First-principles data

Task: estimate the r2SCAN+rVV10 result for C2/m Ni3Sn4(100) on Pm-3m LaB6(111).
Answer: ideal work of separation (W_sep) 2.10 J/m², shortest film–substrate distance 1.94 Å and contact potential difference 0.624 eV

Task: estimate the r2SCAN+rVV10 result for NiSi(111) covered by Li(110) (remark: this method failed its lab check).
Answer: separation work 2.32 J/m², work of adhesion (lesser of the work of separation and twice the metal surface energy) 1.10 J/m² and wetting angle 0 degrees

Q: What does r2SCAN+rVV10 give for P4/mbm V3B2(100) on Pm-3m Ni3Si(110)?
A: The ideal work of separation (W_sep) is 5.86 J/m², the shortest film–substrate distance is 1.96 Å and the contact potential difference is -0.83 eV.

Task: estimate the r2SCAN+rVV10 result for Fm-3m ThSe(100) on I4/m Zr5Te4(110).
Answer: ideal work of separation (W_sep) 0.996 J/m², shortest film–substrate distance 2.78 Å and contact potential difference -0.956 eV

Task: estimate the r2SCAN+rVV10 result for Imma Zn2SnO4(100) [spinel (110)] on Pnma LaAsTe(101).
Answer: ideal work of separation (W_sep) 1.23 J/m², shortest film–substrate distance 2.20 Å and potential step due to the interface dipole 0.775 eV

Q: What does r2SCAN+rVV10 give for I222 Ag2BaSnS4(010) on Pmn2_1 Ag3PSe4(010)?
A: The ideal work of separation (W_sep) is 0.36 J/m², the shortest film–substrate distance is 2.62 Å and the potential step due to the interface dipole is 0.07 eV.

Task: estimate the r2SCAN+rVV10 result for P6_3/mmc La(0001) on P6_422 TaSi2(0001), coincidence cell 4.
Answer: ideal work of separation (W_sep) 3.09 J/m², shortest film–substrate distance 2.72 Å and contact potential difference -0.860 eV

Task: estimate the r2SCAN+rVV10 result for Pm-3m TbHg(100) on F-43m AlAs(110) (remark: this method failed a lab check: work of separation).
Answer: ideal work of separation (W_sep) 2.10 J/m²